WC gives wurtzite BP (P63mc) a ΔE relative to the ZB phase of 10.21 meV per atom.